| crystal | symmetry | theory | magnetic moment [μB per formula unit] |
|---|---|---|---|
| AgAs$_2$Rh$_3$Se$_6$ | P1, No. 1 | r2SCAN+rVV10 | 0.00 |